Calculated properties

Calculations on the Mössbauer hyperfine parameters of 155Gd in TlGdSiS$_4$ (P2$_1$) with r2SCAN+rVV10 yield a Gd Mössbauer isomer shift with respect to a source in SmPd$_3$ of 0.56 mm/s, a gadolinium nuclear quadrupole coupling e²Qq of 3.21 mm/s, an electric field gradient V$_{zz}$ at Gd of 7.30 ×10²¹ V/m² and a η of the EFG at Gd of 0.97.
Calculations on the Mössbauer hyperfine parameters of 155Gd in RbGdCuSe$_3$ (Cmcm) with r2SCAN+rVV10 yield a Gd Mössbauer isomer shift with respect to a source in SmPd$_3$ of 0.49 mm/s, a gadolinium nuclear quadrupole coupling e²Qq of 2.08 mm/s, an electric field gradient V$_{zz}$ at Gd of 4.73 ×10²¹ V/m² and a η of the EFG at Gd of 0.09.